Calculated properties

r2SCAN+SOC run on tetragonal SeTl (#140) (remark: The undoped crystal's own electrons and holes change the coefficient by 10 μV/K or more up to 10¹⁸ per cm³ at 300 K, up to 10¹⁹ at 600 K and up to 10²⁰ at 900 K, and the second set's often at heavier doping and lower temperature too. Those values, of which some even have their sign reversed, hang on the gap, and on giving electrons and holes the same relaxation time. r2SCAN usually makes a gap too narrow. HSE06 gives these bands a gap of 0.44 eV) finished: a-axis Seebeck coefficient α_a (undoped, T = 300 K) = -61 μV/K, a-axis Seebeck coefficient α_a (undoped, T = 600 K) = -51 μV/K, a-axis Seebeck coefficient α_a (undoped, T = 900 K) = -51 μV/K, thermoelectric power of the undoped crystal parallel to the c axis at 300 K = -309 μV/K, thermoelectric power of the undoped crystal parallel to the c axis at 600 K = -234 μV/K, thermoelectric power of the undoped crystal parallel to the c axis at 900 K = -212 μV/K
r2SCAN+rVV10 run on C22H18CuN10O14S4 (P-1) finished: formation energy = -0.10 eV atom⁻¹
r2SCAN run on rhombohedral Al12CaPd6 (#166) finished: absorption cross section per unit volume of a small sphere in water from 400 to 700 nm = 11 μm²/μm³, absorption cross section per unit volume of a small sphere in water from 700 to 1350 nm = 3.7 μm²/μm³
r2SCAN run on monoclinic MgNb2O6 (#14), at 600 K finished: phonon frequency below which 50% of the heat is carried for a grain size of 100 nm = 87 cm⁻¹, phonon frequency below which 90% of the heat is carried for a grain size of 100 nm = 335 cm⁻¹
r2SCAN run on monoclinic ordered ScHf2.5Zr2.5 (#12) finished: Sc 3d PDOS per atom integrated over occupied states = 1.7, occupied Sc 3d band center relative to the Fermi level = -1.22 eV, Hf 5d PDOS per atom integrated over occupied states = 3.0, occupied Hf 5d band center relative to the Fermi level = -1.44 eV, Zr 4d PDOS per atom integrated over occupied states = 3.2, occupied Zr 4d band center relative to the Fermi level = -1.34 eV
r2SCAN run on orthorhombic AgO3Ra2 (#71) finished: visible light transmittance of a 10 nm film = 79 %, energy width ΔE of the hyperbolic window = 1.59 eV, average interband contribution to Im(ε) in the 800–2500 nm range = 0.02
r2SCAN+SOC run on monoclinic AsNSr2Zn (#11), p-type carriers (remark: The undoped crystal's own electrons and holes change the coefficient by 10 μV/K or more up to 10¹⁸ per cm³ at 900 K, and the second set's often at heavier doping and lower temperature too. Those values hang on the gap, and on giving electrons and holes the same relaxation time. r2SCAN usually makes a gap too narrow) finished: thermoelectric power at 900 K and a carrier density of 1e+18 cm⁻³ = 575 μV/K, thermoelectric power at 900 K and a carrier density of 1e+19 cm⁻³ = 397 μV/K, thermoelectric power at 900 K and a carrier density of 1e+20 cm⁻³ = 207 μV/K, thermoelectric power at 900 K and a carrier density of 1e+21 cm⁻³ = 49 μV/K
PET-MAD-S 1.6 (machine-learned potential) run on orthorhombic AlCdCl5 (#71) finished: atomic volume = 24.7 Å^3/atom
r2SCAN run on orthorhombic Pd3RhY4 (#25) finished: EFG V_zz (Rh) = -5.08 ×10²¹ V/m², Rh-site field-gradient asymmetry parameter = 0.42
r2SCAN run on cubic Fe4MgNb (#216) finished: 11 component of the elastic stiffness tensor in Voigt notation = 238 GPa, 12 component of the elastic stiffness tensor in Voigt notation = 96.8 GPa, 44 component of the elastic stiffness tensor in Voigt notation = 102 GPa
PBEsol+DMFT at 600 K with a fixed double counting, paramagnetic run on tetragonal Fe4NbSn2Ti (#123), double counting: fixed, bands: pbesol, kelvin: 600 finished: band gap of the paramagnetic state from DMFT = 0.0 eV, correlation-induced mass enhancement calculated with DMFT = 2.20, linear specific-heat coefficient γ (DMFT, per f.u.) = 47.5 mJ/(mol K²), largest long-time local moment (z component, paramagnetic DMFT) = 0.70 μ_B, largest instantaneous local magnetic moment along one axis from DMFT = 1.83 μ_B
r2SCAN+rVV10 shifted to the HSE06 gap run on C16H24Br2N4O2S2 (P-1) finished: static refractive index n(0) = 1.78, ε_∞ = 3.18, n(589 nm) = 1.83, static electronic birefringence = 0.203, birefringence at a wavelength of 589 nm = 0.230, Abbe's number = 25
r2SCAN+SOC run on Ba2SnS4 (P21/c), holes finished: maximum PF/τ at 300 K = 7.1 ×10¹⁰ W/(m K² s), maximum PF/τ at 600 K = 6.6 ×10¹⁰ W/(m K² s), maximum PF/τ at 900 K = 5.8 ×10¹⁰ W/(m K² s)
r2SCAN+SOC run on KCr3O8 (C2/m) finished: MCA constant = 0.043 MJ/m³, magnetic anisotropy energy (MAE) = 0.048 meV per magnetic atom
r2SCAN+rVV10 shifted to the HSE06 gap run on orthorhombic Fr2Pd3Te4 (#69) finished: static refractive index n(0) = 2.97, ε_∞ = 8.85, n(589 nm) = 4.33, static electronic birefringence = 0.114, birefringence at a wavelength of 589 nm = 0.407, threshold energy for direct absorption of 1 per micrometer = 1.56 eV
r2SCAN+rVV10 with HSE06 band edges run on monolayer BiOCl on ZrN(100) (remark: this method failed a lab check: a barrier's change between two contacts, against spectra) finished: hole Schottky barrier = 4.30 eV